Simulation summary

We ran PET-MAD-S 1.6 (machine-learned potential) on rhombohedral RbBiSeTe [R3m] and found that its unit cell volume (hexagonal axes) is 429.4 Å³ and its number of formula units Z is 3. When Ga5P3As2 [C2] is calculated with r2SCAN meta-GGA, the unit cell volume is 424.0 Å³ and the number of atoms in the cell is 20. When orthorhombic V5Au [Cmmm] is calculated with DFT (PBEsol), the unit cell volume is 162.4 Å³ and the number of formula units Z is 2. We ran r2SCAN meta-GGA on CsCl-type LuIr and found that its unit cell volume is 37.30 Å³ and its number of formula units Z is 1. When tetragonal Mg2TaPt3 [P4/mmm] is calculated with MACE-MPA-0 (machine-learned potential), the unit cell volume is 96.22 Å³ and the number of atoms in the cell is 6. We ran OFR2 on cubic ZrTl6 [Fm-3m] and found that its unit cell volume (28 atoms) is 765.6 Å³ and its volume per atom is 27.34 Å³. When K2InScS4 [P-3m1] is calculated with r²SCAN0, the unit cell volume is 186.0 Å³ and the number of atoms in the cell is 8. When NaNO2 [Imm2] is calculated with r²SCANh, the unit cell volume is 103.0 Å³, the number of formula units Z is 2 and the volume per atom is 12.88 Å³. We ran r2SCAN meta-GGA on orthorhombic Mg2NbN3 [Cmc21] and found that its unit cell volume (24 atoms) is 315.6 Å³. We ran PET-MAD-S 1.6 (machine-learned potential) on orthorhombic Pb2CdS2Se [Immm] and found that its unit cell volume is 303.4 Å³, its number of formula units Z is 2 and its volume per atom is 25.29 Å³. When Si is calculated with SCAN, the unit cell volume (8 atoms) is 160.4 Å³ and the volume per atom is 20.06 Å³. When LaScIn2O6 [P-3m1] is calculated with MACE-MPA-0+D3(BJ) (machine-learned potential), the unit cell volume is 144.5 Å³ and the number of atoms in the cell is 10. When monoclinic PbCd5Se5Te [Cm] is calculated with DFT (PBEsol), the unit cell volume (24 atoms) is 721.6 Å³. When tetragonal InAl2N2As [I-4m2] is calculated with rev-vdW-DF2, the unit cell volume (Z = 2) is 193.3 Å³. When monoclinic ScGa2AlN4 [Pm] is calculated with r2SCAN meta-GGA, the unit cell volume is 95.25 Å³ and the number of formula units Z is 1. We ran r2SCAN meta-GGA on trigonal Sc2TeO6 [P321] and found that its unit cell volume is 319.7 Å³ and its number of formula units Z is 3.